Task: estimate the HSE06 hybrid DFT result for cadmium nickel tin nitride (CdNiSn2N4) in P2221 (2 + 2 superlattice).
Answer: net magnetic moment 0.25 μB per atom

Task: estimate the DFT-LDA result for Ca5B3O9F in Cm (at 6 GPa).
Answer: theoretical band gap 4.37 eV

Q: What does r2SCAN meta-GGA give for NiCu3Zn4 in P4/mmm?
A: The mean Bader basin volume (Ni) is 12.1 Å³, the mean Bader basin volume (Cu) is 12.6 Å³ and the mean Bader basin volume (Zn) is 12.0 Å³.

Task: estimate the r2SCAN meta-GGA result for NaBaRh4P4 in Cmmm.
Answer: plasma frequency 3.33 eV, rms Fermi velocity 5.00 ×10⁵ m/s, resistivity times mean free path 23.5 ×10⁻¹⁶ Ω m², lowest plasma frequency 2.89 eV, highest plasma frequency 3.69 eV and resistivity times mean free path along best axis 19.1 ×10⁻¹⁶ Ω m²

Task: estimate the HSE06 with spin–orbit coupling result for holes in Sr3LaTa3O12 in R3m.
Answer: Seebeck coefficient at 600 K (doping 1e+18 per cm³) 774 μV/K, Seebeck coefficient at 600 K (doping 1e+19 per cm³) 576 μV/K, Seebeck coefficient at 600 K (doping 1e+20 per cm³) 380 μV/K and Seebeck coefficient at 600 K (doping 1e+21 per cm³) 197 μV/K

Q: What does r2SCAN meta-GGA give for zirconium cobalt phosphide (Zr9Co2P4) in P4/mbm?
A: The mean Bader basin volume (Zr) is 16.8 Å³, the mean Bader basin volume (Co) is 16.2 Å³ and the mean Bader basin volume (P) is 21.2 Å³.

Task: estimate the r2SCAN+U result for nickel hafnium fluoride (NiHfF6) in Fm-3m.
Answer: energy above hull 19 meV/atom, density 4.58 g/cm³ and formation energy with spin-orbit coupling -3.402 eV/atom

Q: What does r2SCAN with spin–orbit coupling give for barium silver thorium selenide (Ba2Ag2ThSe5) in C2/m?
A: The valence spin splitting is 0.00 meV, the valence spin splitting coefficient α is 0.00 eV Å, the conduction spin splitting is 0.00 meV and the conduction spin splitting coefficient α is 0.00 eV Å.

Q: What does r2SCAN meta-GGA give for ordered Ta0.5Nb1.5Ru in Cmmm?
A: The reflectance (450 nm) is 61 %, the reflectance (550 nm) is 66 %, the reflectance (633 nm) is 67 % and the reflectance (650 nm) is 67 %.

Q: What does r2SCAN meta-GGA give for rhombohedral Al4C3 in R-3m (+3.6% shear strain between [0001] and [11-20])?
A: The lowest optical phonon at the zone centre (negative if imaginary) is 174.9 cm⁻¹, the mean electronic relative permittivity is 7.263 and the long-wavelength refractive index (mean over directions) is 2.695.
In experiments on unstrained Al4C3 (hexagonal, R-3m), the refractive index is 2.7 (at 589 nm).

Q: What does r2SCAN meta-GGA give for ordered Cu7Ge0.5Si0.5 in Amm2?
A: The resistivity times mean free path along worst axis is 11.8 ×10⁻¹⁶ Ω m².

Task: estimate the r2SCAN+rVV10 result for melt-quenched amorphous hafnium lanthanum oxide (Hf0.94La0.06O1.97) (remark: a learned potential made the glass).
Answer: density 9.193 g/cm³, Young's modulus 139.525 GPa, mean coordination of the cations 6.446, mean bond length 2.130 Å and formation energy -3.733 eV/atom